First-principles data

Formula & Space group & Functional & Remark & Magnetic moment [μB/formula unit] \\
\hline
Al6 Mo1 Nb1 & Cmmm & r2SCAN meta-GGA & - & 0.00 \\
C2 O1 Rh1 Y4 & P6_3/mmc & r2SCAN meta-GGA & - & 0.00 \\
Al1 Bi8 In3 Nb4 O28 & P2/m & HSE06 hybrid DFT & - & 0.00 \\
N8 Sc5 Ti3 & R-3m & r2SCAN meta-GGA & - & 0.00 \\
As1 Cu1 Pt1 S2 & Cmc2_1 & r2SCAN meta-GGA & - & 0.00 \\
Ba1 O2 Rh1 & Cmcm & r2SCAN meta-GGA & - & 0.00 \\
CoSnF4 & P2/c & r²SCAN+U+rVV10 & - & 0.00 \\
Mo1 Ni3 Si3 Tc2 & Pnma & r2SCAN meta-GGA & the magnetic order is undecided & 0.70 \\
β-moly disilicide & P6_222 & r2SCAN meta-GGA & - & 0.00 \\
Ba2 Hf1 Te4 & Pbam & r²SCAN+rVV10 & - & 0.00 \\
Cr2 Mo3 V2 & C2/m & r2SCAN meta-GGA & - & 0.00 \\
Cr1 Zn6 & Fm-3m & r2SCAN meta-GGA & - & 0.00 \\
LiFe(SO4)F (lithium iron sulfate fluoride) & C2/m & r²SCAN+U & - & 0.00 \\
Ga1 Ni1 Pd2 Te2 & P6_3/mmc & r2SCAN meta-GGA & - & 0.00 \\
NaSn3Se4 & I4/mmm & r²SCAN+rVV10 & - & 0.00 \\
Fe4Co4N & I4/mmm & DFT (PBEsol) & another spin order may be lower & 15.64 \\